Computed values

Compound	Space group	Theory	Result
Hf3ZrO8	P-43m	r2SCAN	cell volume 131.8 Å³; number of atoms in the cell 12; volume per atom 10.98 Å³
iron palladium	R$\bar{3}$m	MEAM (force field)	unit-cell volume (hexagonal axes, Z = 3) 82.11 Å³; volume per atom 13.69 Å³
SrNi$_2$As$_2$	I4/mmm	r2SCAN	volume of the unit cell 182.5 Å³; number of formula units Z 2; volume per atom 18.25 Å³
SrCoNi$_4$	P$\bar{6}$m2	r2SCAN	cell volume (Z = 1) 86.03 Å³; volume per atom 14.34 Å³
BaCrS$_3$	P6$_3$/mmc	r2SCAN	unit cell volume 221.1 Å³; number of formula units Z 2
Ge$_3$Sn$_5$	R3m	LDA	unit-cell volume (hexagonal axes) 716.2 Å³; number of formula units Z 3; volume per atom 29.84 Å³
BeZnSi2As4	I-4	HSE06	cell volume V (16 atoms) 323.4 Å³
BeSiO3	Aem2	r²SCAN0	unit cell volume 206.4 Å³; number of formula units Z 4